Calculated properties

crystal  space group  functional  remark  result  experiment
RbBaAlTe3  Cmcm  r²SCAN+rVV10  -  energy above the convex hull 76 meV atom⁻¹; cohesive energy 3.66 eV atom⁻¹; theoretical density 4.33 g/cm^3; formation enthalpy with spin-orbit coupling -1.266 eV atom⁻¹  -
CuPdBr4  C2/m  r²SCAN+U+rVV10  -  energy above the convex hull 27 meV atom⁻¹; theoretical density 5.13 g/cm^3  -
Li5Fe3Sn2O10  P-1  r²SCAN+U  -  energy above the convex hull 25 meV atom⁻¹; theoretical density 5.07 g/cm^3; formation enthalpy with spin-orbit coupling -1.932 eV atom⁻¹  -
Ba2SrReO6  R-3  r2SCAN  -  energy above the convex hull 0.0 meV atom⁻¹; cohesive energy 5.74 eV atom⁻¹; theoretical density 6.82 g/cm^3; formation enthalpy with spin-orbit coupling -2.695 eV atom⁻¹  -
RbPu2Cl5  I4/mcm  r²SCAN+U  -  energy above the convex hull 0.0 meV atom⁻¹; theoretical density 5.52 g/cm^3  -
C18H4CuF10N2O4  P-1  r²SCAN+rVV10  -  energy above the convex hull 325 meV atom⁻¹; cohesive energy 5.31 eV atom⁻¹; theoretical density 2.14 g/cm^3  -
Pr2Mn3Sb4S12  P-1  r2SCAN  4f levels left out  energy above the convex hull 9 meV atom⁻¹; theoretical density 4.62 g/cm^3; M_tot (excl. 4f) 0.00 μB per formula unit; formation enthalpy with spin-orbit coupling -1.019 eV atom⁻¹  -
C5H7O2Tl  Iba2  r²SCAN+rVV10  -  energy above the convex hull 131 meV atom⁻¹; cohesive energy 4.56 eV atom⁻¹; theoretical density 3.40 g/cm^3; formation enthalpy with spin-orbit coupling -0.349 eV atom⁻¹  -
Ac2BiN  P4/nmm  r²SCAN+rVV10  -  energy above the convex hull 0.0 meV atom⁻¹; cohesive energy 5.16 eV atom⁻¹; theoretical density 9.19 g/cm^3; formation enthalpy with spin-orbit coupling -1.395 eV atom⁻¹  -
Dy7C2OI12  P-1  r²SCAN+rVV10  4f levels left out  energy above the convex hull 8 meV atom⁻¹; theoretical density 6.00 g/cm^3; formation enthalpy with spin-orbit coupling -1.652 eV atom⁻¹  density 5.942 g/cm³ (single crystal, 293 K, X-ray density, single-crystal X-ray diffraction)
Ta3Ni5Sb5  C2  r2SCAN  -  energy above the convex hull 0.0 meV atom⁻¹; cohesive energy 4.92 eV atom⁻¹; theoretical density 9.46 g/cm^3; formation enthalpy with spin-orbit coupling -0.312 eV atom⁻¹  -
KNaLaCl5  C2/c  r²SCAN+rVV10  -  energy above the convex hull 125 meV atom⁻¹; cohesive energy 4.05 eV atom⁻¹; theoretical density 2.46 g/cm^3  -
SrFe2(PO4)2  P2_1/c  r²SCAN+U  -  energy above the convex hull 0.0 meV atom⁻¹; theoretical density 4.03 g/cm^3  -
NaSrVS4  P2_1/m  r2SCAN  -  energy above the convex hull 17 meV atom⁻¹; cohesive energy 4.25 eV atom⁻¹; theoretical density 2.86 g/cm^3  -
Cs2TlGa3F12  R-3m  r2SCAN  -  energy above the convex hull 0.0 meV atom⁻¹; cohesive energy 4.15 eV atom⁻¹; theoretical density 5.08 g/cm^3; formation enthalpy with spin-orbit coupling -2.890 eV atom⁻¹  -
Rb4PuF10  C2/m  r²SCAN+U  -  energy above the convex hull 21 meV atom⁻¹; theoretical density 4.36 g/cm^3  -
NbRuAs  F-43m  r2SCAN  -  energy above the convex hull 0.0 meV atom⁻¹; cohesive energy 5.80 eV atom⁻¹; theoretical density 8.54 g/cm^3  -
CuN4H12I4  C2/m  r²SCAN+U+rVV10  -  energy above the convex hull 65 meV atom⁻¹; theoretical density 3.38 g/cm^3; formation enthalpy with spin-orbit coupling -0.395 eV atom⁻¹  -
CuCdRhF6  P42nm  r2SCAN  -  energy above the convex hull 106 meV atom⁻¹; cohesive energy 3.62 eV atom⁻¹; theoretical density 5.49 g/cm^3  -
RbC4N5  P2_1/c  r2SCAN  -  energy above the convex hull 294 meV atom⁻¹; cohesive energy 5.37 eV atom⁻¹; theoretical density 1.96 g/cm^3  -
Cs3NaAg2As2  Pm  r²SCAN+rVV10  -  energy above the convex hull 51 meV atom⁻¹; cohesive energy 2.43 eV atom⁻¹; theoretical density 4.86 g/cm^3  -
SrPtSeO6  P312  r2SCAN  -  energy above the convex hull 94 meV atom⁻¹; cohesive energy 4.36 eV atom⁻¹; theoretical density 6.35 g/cm^3; formation enthalpy with spin-orbit coupling -1.360 eV atom⁻¹  -
Rb2La2CeO6  C2/m  r2SCAN  -  energy above the convex hull 40 meV atom⁻¹; cohesive energy 5.79 eV atom⁻¹; theoretical density 4.92 g/cm^3  -
Cs3Br2Cl  Immm  r²SCAN+rVV10  -  energy above the convex hull 44 meV atom⁻¹; cohesive energy 3.21 eV atom⁻¹; theoretical density 3.64 g/cm^3  -